{"compound": "Sr2Au2Zn", "space_group": "Immm, #71", "method": "r²SCAN", "ε″ (interband, 0.5 eV)": 69, "ε″ (interband, 0.75 eV)": 45, "ε″ (interband, 1 eV)": 34, "ε″ (interband, 1.25 eV)": 27, "ε″ (interband, 1.5 eV)": 25, "ε″ (interband, 2 eV)": 8.7}
{"compound": "HfCu6Zn5", "space_group": "Cmmm", "method": "r²SCAN", "ε″ (interband, 0.5 eV)": 58, "ε″ (interband, 0.75 eV)": 47, "ε″ (interband, 1 eV)": 48, "ε″ (interband, 1.25 eV)": 40, "ε″ (interband, 1.5 eV)": 30, "ε″ (interband, 2 eV)": 28}
{"compound": "DyCo2Si2", "space_group": "I4/mmm, #139", "method": "r²SCAN", "ε″ (interband, 0.5 eV)": 47, "ε″ (interband, 0.75 eV)": 46, "ε″ (interband, 1 eV)": 28, "ε″ (interband, 1.25 eV)": 21, "ε″ (interband, 1.5 eV)": 17, "ε″ (interband, 2 eV)": 13}
{"compound": "YSc6Mg", "space_group": "P-6m2", "method": "r²SCAN", "ε″ (interband, 0.5 eV)": 47, "ε″ (interband, 0.75 eV)": 39, "ε″ (interband, 1 eV)": 31, "ε″ (interband, 1.25 eV)": 28, "ε″ (interband, 1.5 eV)": 23, "ε″ (interband, 2 eV)": 17}
{"compound": "Nb5Pd4P4", "space_group": "I4/m, #87", "method": "r²SCAN", "ε″ (interband, 0.5 eV)": 52, "ε″ (interband, 0.75 eV)": 50, "ε″ (interband, 1 eV)": 38, "ε″ (interband, 1.25 eV)": 36, "ε″ (interband, 1.5 eV)": 31, "ε″ (interband, 2 eV)": 20}
{"compound": "TiW", "space_group": "P21/m, #11", "method": "r²SCAN", "ε″ (interband, 3 eV)": 18, "ε″ (interband, 5 eV)": 17}
{"compound": "SrPd4As2", "space_group": "Cmmm", "method": "r²SCAN", "ε″ (interband, 0.5 eV)": 42, "ε″ (interband, 0.75 eV)": 38, "ε″ (interband, 1 eV)": 30, "ε″ (interband, 1.25 eV)": 18, "ε″ (interband, 1.5 eV)": 14, "ε″ (interband, 2 eV)": 12}
{"compound": "Ba6RhAu", "space_group": "C2/m, #12", "method": "r2SCAN+rVV10", "ε″ (interband, 0.5 eV)": 41, "ε″ (interband, 0.75 eV)": 28, "ε″ (interband, 1 eV)": 24, "ε″ (interband, 1.25 eV)": 18, "ε″ (interband, 1.5 eV)": 15, "ε″ (interband, 2 eV)": 9.8}
{"compound": "MgNi3B2", "space_group": "P6422, #181", "method": "r²SCAN", "ε″ (interband, 0.5 eV)": 111, "ε″ (interband, 0.75 eV)": 50, "ε″ (interband, 1 eV)": 30, "ε″ (interband, 1.25 eV)": 27, "ε″ (interband, 1.5 eV)": 23, "ε″ (interband, 2 eV)": 20}
{"compound": "TaPd2Cu", "space_group": "I4/mmm, #139", "method": "r²SCAN", "ε″ (interband, 0.5 eV)": 38, "ε″ (interband, 0.75 eV)": 34, "ε″ (interband, 1 eV)": 30, "ε″ (interband, 1.25 eV)": 23, "ε″ (interband, 1.5 eV)": 20, "ε″ (interband, 2 eV)": 22}
{"compound": "ZrPdIn2", "space_group": "Cmcm, #63", "method": "r²SCAN", "ε″ (interband, 0.5 eV)": 26, "ε″ (interband, 0.75 eV)": 24, "ε″ (interband, 1 eV)": 32, "ε″ (interband, 1.25 eV)": 33, "ε″ (interband, 1.5 eV)": 25, "ε″ (interband, 2 eV)": 20}
{"compound": "Zr3Ti2Ge3", "space_group": "P63/mcm, #193", "method": "r²SCAN", "ε″ (interband, 0.5 eV)": 47, "ε″ (interband, 0.75 eV)": 33, "ε″ (interband, 1 eV)": 25, "ε″ (interband, 1.25 eV)": 20, "ε″ (interband, 1.5 eV)": 19, "ε″ (interband, 2 eV)": 25}
{"compound": "Ca3Pd7Al2", "space_group": "R-3m, #166", "method": "r²SCAN", "ε″ (interband, 3 eV)": 8.4, "ε″ (interband, 5 eV)": 4.8}
{"compound": "Ta6PtAl", "space_group": "Pm-3, #200", "method": "r²SCAN", "ε″ (interband, 3 eV)": 17, "ε″ (interband, 5 eV)": 11}
{"compound": "SrCuSb2", "space_group": "P4/nmm", "method": "r2SCAN+rVV10", "ε″ (interband, 0.5 eV)": 34, "ε″ (interband, 0.75 eV)": 28, "ε″ (interband, 1 eV)": 14, "ε″ (interband, 1.25 eV)": 7.1, "ε″ (interband, 1.5 eV)": 3.5, "ε″ (interband, 2 eV)": 4.3}
{"compound": "Ca2Cu15Ga2", "space_group": "R-3m", "method": "r²SCAN", "ε″ (interband, 0.5 eV)": 165, "ε″ (interband, 0.75 eV)": 73, "ε″ (interband, 1 eV)": 42, "ε″ (interband, 1.25 eV)": 26, "ε″ (interband, 1.5 eV)": 15, "ε″ (interband, 2 eV)": 11}